GFN1-xTB (tight binding) gives In4P3As (R3m) a conventional cell volume (hexagonal axes) of 646.2 Å³ and a number of atoms in the cell of 24.
r2SCAN predicts that Ca2Zn11CuGe4 (#139) has a conventional cell volume of 599.4 Å³ and a number of formula units Z of 2.
r2SCAN gives Mn3AgZn2 (Cmmm) a conventional cell volume (12 atoms) of 181.2 Å³.
MACE-MPA-0 (machine-learned potential) gives NaSrHfNbO6 (#216) a conventional cell volume of 543.3 Å³ and a number of formula units Z of 4.
PBE+D3(BJ) predicts that Bi4S3Te3 (#10) has a conventional cell volume of 296.4 Å³ and a number of formula units Z of 1.
BEEF-vdW predicts that PbGe7 (#121) has a conventional cell volume of 425.7 Å³ and a number of atoms in the cell of 16.
PBEsol gives Ti2In (#63) a conventional cell volume of 214.9 Å³ and a number of atoms in the cell of 12.
r2SCAN predicts that YCo2P2 (I4/mmm) has a conventional cell volume (Z = 2) of 137.5 Å³.
HSE06 predicts that RhNiCuSn (#216) has a conventional cell volume (Z = 4) of 222.2 Å³.
r2SCAN predicts that PdAgAu (#44) has a conventional cell volume (Z = 2) of 98.82 Å³.
r2SCAN predicts that Sc2CSb (#194) has a conventional cell volume of 143.9 Å³ and a number of atoms in the cell of 8.
PET-OMat-S (machine-learned potential) gives Ti3Ge (I4/mmm) a conventional cell volume of 129.7 Å³, a number of formula units Z of 2 and a volume per atom of 16.22 Å³.